Calculated properties

| Formula | Symmetry | System | Functional | Remark | Result |
|---|---|---|---|---|---|
| intermetallic Y₂ZnIn₃ | P6₃/mmc, hexagonal | - | DFT-r2SCAN | - | ε_2^inter(0.5 eV) 48; ε_2^inter(0.75 eV) 30; ε_2^inter(1 eV) 25; ε_2^inter(1.25 eV) 25; ε_2^inter(1.5 eV) 24; ε_2^inter(2 eV) 22 |
| YVO3 | Imma | - | r²SCAN+U | - | distance to the convex hull 60 meV/atom; crystal density 5.49 g/cm3 |
| magnesium manganese oxide (Mg₃MnO₄) | Pmmm, orthorhombic | -1.6% isotropic strain within the (010) plane | DFT-HSE06 | - | net spin moment 0.00 Bohr magnetons per atom |
| Pnma GdGaO3(100) on I-42d CuAlS2(110) | - | - | r²SCAN+rVV10 | - | separation work 1.51 J m⁻²; shortest film–substrate distance 1.79 Å; interface dipole Δ -1.53 eV |
| chromium antimony trisulfide | Pnma, orthorhombic | - | r²SCAN+rVV10 | - | phonon cut-off frequency ν_max 364 1/cm; highest longitudinal-optic mode frequency at the Brillouin zone centre 362 1/cm; centroid of the phonon DOS 220 1/cm; Debye temperature from the mean lattice vibrational frequency 422 K; largest phonon DOS gap 0 1/cm; zero-point energy 40.9 meV/atom |
| CsTlB₂I₈ | R3̄, rhombohedral | - | r²SCAN+rVV10 | - | principal EFG component V_zz at the Cs site -1.85 ×10²¹ V/m²; η of the EFG at Cs 0.00; magnitude of the Cs quadrupole coupling constant 0.153 MHz; highest Cs NQR frequency 0.033 MHz; principal EFG component V_zz at the Tl site -1.45 ×10²¹ V/m²; η of the EFG at Tl 0.00 |
| BiSbTe₃ | P2₁/m, monoclinic | - | DFT-PBEsol | - | lattice constant a 7.372 Å; b-axis length 4.278 Å; unit cell dimension c 11.17 Å; crystal density 6.845 g/cm3; nearest-neighbor distance averaged over all atoms 3.019 Å; β (conventional cell) 100.7 deg |
| I-43d Cu15Si4(100) on Pm-3m ScAl3(100) | - | - | r²SCAN+rVV10 | - | separation work 3.00 J m⁻²; shortest film–substrate distance 2.42 Å; Φ(Cu₁₅Si₄) − Φ(ScAl₃) 0.35 eV |
| gallium vanadium oxide (GaVO₃) | Cmcm, orthorhombic | - | r²SCAN+U and HSE06 | - | wavenumber of the most intense infrared band 411 1/cm; integrated intensity of the strongest infrared absorption band 959 km/mol; total IR intensity 3547 km/mol; highest LO frequency of the IR-active modes 774 1/cm |
| Ruddlesden–Popper Sr₄Ru₃O₁₀ | Cmce, orthorhombic | - | DFT-r2SCAN | - | shear modulus G 67 GPa |
| intermetallic Co₂RhAl₄ | R3̄m, rhombohedral | - | DFT-HSE06 | - | average DOS within approximately ±0.2 eV of the Fermi level 0.477 states/eV per atom |
| barium gold bismuth arsenide (Ba₂Au₂BiAs) | P6̄m2, hexagonal | - | r²SCAN+rVV10 | metallic, and in good metals electrons carry most of the heat | bulk modulus divided by modulus of rigidity 1.82; longitudinal sound velocity v_L 3.21 km/s; v_t 1.81 km/s; mean sound speed 2.01 km/s; Debye temperature 193 K; lower limit of lattice thermal conductivity 0.39 W/(m·K) |